With r2SCAN meta-GGA, we obtain for Cu$_{2}$Cr$_{3}$HfSe$_{8}$ (space group #166) an isochoric heat capacity (50 K) of 102 J/(mol K), an isochoric heat capacity (100 K) of 225 J/(mol K), an isochoric heat capacity (200 K) of 308 J/(mol K), an isochoric heat capacity (298 K) of 329 J/(mol K), an isochoric heat capacity (600 K) of 344 J/(mol K) and an isochoric heat capacity (1000 K) of 347 J/(mol K).
With r2SCAN meta-GGA, we obtain for Cs$_{2}$Th(NO$_{3}$)$_{6}$ (space group #14) an isochoric heat capacity (50 K) of 151 J/(mol K), an isochoric heat capacity (100 K) of 270 J/(mol K), an isochoric heat capacity (200 K) of 362 J/(mol K), an isochoric heat capacity (298 K) of 427 J/(mol K), an isochoric heat capacity (600 K) of 556 J/(mol K) and an isochoric heat capacity (1000 K) of 621 J/(mol K).
With r2SCAN meta-GGA, we obtain for Cu$_{3}$Zn(OH)$_{6}$Cl$_{2}$ (space group #166) an isochoric heat capacity (50 K) of 54 J/(mol K), an isochoric heat capacity (100 K) of 128 J/(mol K), an isochoric heat capacity (200 K) of 223 J/(mol K), an isochoric heat capacity (298 K) of 281 J/(mol K), an isochoric heat capacity (600 K) of 356 J/(mol K) and an isochoric heat capacity (1000 K) of 391 J/(mol K).
Calculations on IrAsS$_{4}$ (space group #12) with r²SCAN+rVV10 yield an isochoric heat capacity (50 K) of 19.8 J/(mol K), an isochoric heat capacity (100 K) of 60.6 J/(mol K), an isochoric heat capacity (200 K) of 112.8 J/(mol K), an isochoric heat capacity (298 K) of 130.8 J/(mol K), an isochoric heat capacity (600 K) of 144.6 J/(mol K) and an isochoric heat capacity (1000 K) of 147.6 J/(mol K).
Calculations on SrAg2Ge2 (space group I4/mmm) with r2SCAN meta-GGA yield an isochoric heat capacity (50 K) of 58.0 J/(mol K), an isochoric heat capacity (100 K) of 98.0 J/(mol K), an isochoric heat capacity (200 K) of 116.5 J/(mol K), an isochoric heat capacity (298 K) of 121.0 J/(mol K), an isochoric heat capacity (600 K) of 124.0 J/(mol K) and an isochoric heat capacity (1000 K) of 124.5 J/(mol K).
With r2SCAN meta-GGA, we obtain for SrPtAs (space group P63/mmc) an isochoric heat capacity (50 K) of 37.5 J/(mol K), an isochoric heat capacity (100 K) of 59.1 J/(mol K), an isochoric heat capacity (200 K) of 69.9 J/(mol K), an isochoric heat capacity (298 K) of 72.6 J/(mol K), an isochoric heat capacity (600 K) of 74.1 J/(mol K) and an isochoric heat capacity (1000 K) of 74.7 J/(mol K).
With r2SCAN meta-GGA, we obtain for CaSe$_{2}$ (space group #140) an isochoric heat capacity (50 K) of 27.0 J/(mol K), an isochoric heat capacity (100 K) of 52.8 J/(mol K), an isochoric heat capacity (200 K) of 67.8 J/(mol K), an isochoric heat capacity (298 K) of 71.4 J/(mol K), an isochoric heat capacity (600 K) of 74.1 J/(mol K) and an isochoric heat capacity (1000 K) of 74.4 J/(mol K).
Calculations on pyrite-type MgSe2 (space group Pa-3) with r2SCAN meta-GGA yield an isochoric heat capacity (50 K) of 21.9 J/(mol K), an isochoric heat capacity (100 K) of 46.5 J/(mol K), an isochoric heat capacity (200 K) of 65.1 J/(mol K), an isochoric heat capacity (298 K) of 70.2 J/(mol K), an isochoric heat capacity (600 K) of 73.5 J/(mol K) and an isochoric heat capacity (1000 K) of 74.4 J/(mol K).
With r2SCAN meta-GGA, we obtain for orthorhombic Ho2PbS4 (space group Pnma) an isochoric heat capacity (50 K) of 60.2 J/(mol K), an isochoric heat capacity (100 K) of 111.3 J/(mol K), an isochoric heat capacity (200 K) of 152.6 J/(mol K), an isochoric heat capacity (298 K) of 163.8 J/(mol K), an isochoric heat capacity (600 K) of 171.5 J/(mol K) and an isochoric heat capacity (1000 K) of 173.6 J/(mol K).
With r2SCAN meta-GGA, we obtain for Sr$_{3}$CuIrO$_{6}$ (space group #15) an isochoric heat capacity (50 K) of 43 J/(mol K), an isochoric heat capacity (100 K) of 111 J/(mol K), an isochoric heat capacity (200 K) of 191 J/(mol K), an isochoric heat capacity (298 K) of 228 J/(mol K), an isochoric heat capacity (600 K) of 261 J/(mol K) and an isochoric heat capacity (1000 K) of 270 J/(mol K).
Calculations on PbBAsO$_{5}$ (space group #144) with r2SCAN meta-GGA yield an isochoric heat capacity (50 K) of 35.2 J/(mol K), an isochoric heat capacity (100 K) of 65.6 J/(mol K), an isochoric heat capacity (200 K) of 106.4 J/(mol K), an isochoric heat capacity (298 K) of 134.4 J/(mol K), an isochoric heat capacity (600 K) of 175.2 J/(mol K) and an isochoric heat capacity (1000 K) of 189.6 J/(mol K).
With r2SCAN meta-GGA, we obtain for alpha-barium pentafluoroaluminate (BaAlF5) an isochoric heat capacity (50 K) of 29.4 J/(mol K), an isochoric heat capacity (100 K) of 67.9 J/(mol K), an isochoric heat capacity (200 K) of 117.6 J/(mol K), an isochoric heat capacity (298 K) of 142.1 J/(mol K), an isochoric heat capacity (600 K) of 165.2 J/(mol K) and an isochoric heat capacity (1000 K) of 170.8 J/(mol K).
Calculations on Cu$_{2}$CdSnSeS$_{3}$ (space group #8) with r2SCAN meta-GGA yield an isochoric heat capacity (50 K) of 68.0 J/(mol K), an isochoric heat capacity (100 K) of 124.0 J/(mol K), an isochoric heat capacity (200 K) of 171.2 J/(mol K), an isochoric heat capacity (298 K) of 185.6 J/(mol K), an isochoric heat capacity (600 K) of 196.0 J/(mol K) and an isochoric heat capacity (1000 K) of 198.4 J/(mol K).
Calculations on ZrMo2O8 (space group C2/c) with r2SCAN meta-GGA yield an isochoric heat capacity (50 K) of 32 J/(mol K), an isochoric heat capacity (100 K) of 84 J/(mol K), an isochoric heat capacity (200 K) of 157 J/(mol K), an isochoric heat capacity (298 K) of 198 J/(mol K), an isochoric heat capacity (600 K) of 248 J/(mol K) and an isochoric heat capacity (1000 K) of 264 J/(mol K). As measured, ZrMo2O8 (cubic, Pa-3) has a heat capacity of 210.06 J/(mol K) (298.15 K).
With r2SCAN meta-GGA, we obtain for Ce2RhIn8 (space group P4/mmm) an isochoric heat capacity (50 K) of 139 J/(mol K), an isochoric heat capacity (100 K) of 224 J/(mol K), an isochoric heat capacity (200 K) of 260 J/(mol K), an isochoric heat capacity (298 K) of 267 J/(mol K), an isochoric heat capacity (600 K) of 273 J/(mol K) and an isochoric heat capacity (1000 K) of 274 J/(mol K).
Calculations on L12 Pt$_{3}$Ag with r2SCAN meta-GGA yield an isochoric heat capacity (50 K) of 43.2 J/(mol K), an isochoric heat capacity (100 K) of 76.8 J/(mol K), an isochoric heat capacity (200 K) of 93.2 J/(mol K), an isochoric heat capacity (298 K) of 96.8 J/(mol K), an isochoric heat capacity (600 K) of 98.8 J/(mol K) and an isochoric heat capacity (1000 K) of 99.6 J/(mol K).
With r2SCAN meta-GGA, we obtain for iridium diphosphide (IrP2) (space group #14) an isochoric heat capacity (50 K) of 7.2 J/(mol K), an isochoric heat capacity (100 K) of 24.3 J/(mol K), an isochoric heat capacity (200 K) of 49.8 J/(mol K), an isochoric heat capacity (298 K) of 61.2 J/(mol K), an isochoric heat capacity (600 K) of 71.1 J/(mol K) and an isochoric heat capacity (1000 K) of 73.5 J/(mol K).
Calculations on AgHg$_{2}$InTe$_{4}$ (space group #121) with r²SCAN+rVV10 yield an isochoric heat capacity (50 K) of 114.4 J/(mol K), an isochoric heat capacity (100 K) of 167.2 J/(mol K), an isochoric heat capacity (200 K) of 190.4 J/(mol K), an isochoric heat capacity (298 K) of 195.2 J/(mol K), an isochoric heat capacity (600 K) of 198.4 J/(mol K) and an isochoric heat capacity (1000 K) of 199.2 J/(mol K).
Calculations on Sr$_{2}$SnO(PO$_{4}$)$_{2}$ (space group #15) with r2SCAN meta-GGA yield an isochoric heat capacity (50 K) of 45 J/(mol K), an isochoric heat capacity (100 K) of 112 J/(mol K), an isochoric heat capacity (200 K) of 193 J/(mol K), an isochoric heat capacity (298 K) of 241 J/(mol K), an isochoric heat capacity (600 K) of 308 J/(mol K) and an isochoric heat capacity (1000 K) of 332 J/(mol K).
With r²SCAN+U, we obtain for BaCaVO(PO4)2 (space group P21/c) an isochoric heat capacity (50 K) of 43 J/(mol K), an isochoric heat capacity (100 K) of 108 J/(mol K), an isochoric heat capacity (200 K) of 189 J/(mol K), an isochoric heat capacity (298 K) of 238 J/(mol K), an isochoric heat capacity (600 K) of 307 J/(mol K) and an isochoric heat capacity (1000 K) of 332 J/(mol K).
Calculations on orthorhombic perovskite calcium zirconate (CaZrO3) with r2SCAN meta-GGA yield an isochoric heat capacity (50 K) of 13.0 J/(mol K), an isochoric heat capacity (100 K) of 41.5 J/(mol K), an isochoric heat capacity (200 K) of 81.5 J/(mol K), an isochoric heat capacity (298 K) of 100.0 J/(mol K), an isochoric heat capacity (600 K) of 117.5 J/(mol K) and an isochoric heat capacity (1000 K) of 122.0 J/(mol K). In the lab, it shows a heat capacity of 23.88 cal/(mol K) (298 K).
Calculations on niobium oxytrichloride (NbOCl3) (space group #113) with r²SCAN+rVV10 yield an isochoric heat capacity (50 K) of 34.5 J/(mol K), an isochoric heat capacity (100 K) of 65.5 J/(mol K), an isochoric heat capacity (200 K) of 96.5 J/(mol K), an isochoric heat capacity (298 K) of 108.5 J/(mol K), an isochoric heat capacity (600 K) of 119.5 J/(mol K) and an isochoric heat capacity (1000 K) of 122.5 J/(mol K). When NbOCl3 (P42/mnm) is measured, the heat capacity is 120 J/(mol K) (298 K).
Calculations on LaCuHf2N4 (space group Cmcm) with r2SCAN meta-GGA yield an isochoric heat capacity (50 K) of 34.4 J/(mol K), an isochoric heat capacity (100 K) of 79.2 J/(mol K), an isochoric heat capacity (200 K) of 133.6 J/(mol K), an isochoric heat capacity (298 K) of 160.8 J/(mol K), an isochoric heat capacity (600 K) of 188.0 J/(mol K) and an isochoric heat capacity (1000 K) of 195.2 J/(mol K).
With r2SCAN meta-GGA, we obtain for L12 Mn3Rh (space group Pm-3m) an isochoric heat capacity (50 K) of 20.8 J/(mol K), an isochoric heat capacity (100 K) of 59.2 J/(mol K), an isochoric heat capacity (200 K) of 86.4 J/(mol K), an isochoric heat capacity (298 K) of 93.2 J/(mol K), an isochoric heat capacity (600 K) of 98.0 J/(mol K) and an isochoric heat capacity (1000 K) of 99.2 J/(mol K).